We ran r²SCAN+rVV10 on trigonal BaPb<sub>3</sub>O<sub>4</sub> [P-3m1, No. 164] and found that its conventional cell volume (Z = 2) is 384.6 Å³.

We ran r²SCAN+U on trigonal CrVWO<sub>6</sub> [P-31c, No. 163] and found that its unit cell volume is 188.5 Å³ and its number of formula units Z is 2.

When monoclinic ScHf<sub>3</sub>S<sub>6</sub> [C2/m, No. 12] is calculated with r²SCAN, the unit cell volume (20 atoms) is 400.4 Å³ and the volume per atom is 20.02 Å³.

We ran r²SCAN+rVV10 on monoclinic BaSb<sub>2</sub>O<sub>4</sub> [C2/c, No. 15] and found that its cell volume is 1467 Å³, its number of atoms in the cell is 84 and its volume per atom is 17.47 Å³.